Calculations on TaIrCoNi in I-4m2 with MACE-MPA-0 (machine-learned potential) yield a unit cell volume of 107.2 Å³, a number of atoms in the cell of 8 and a volume per atom of 13.40 Å³.
Calculations on CuH9KTc in Amm2 with DFT (r2SCAN) yield a unit cell volume (24 atoms) of 223.2 Å³ and a volume per atom of 9.300 Å³.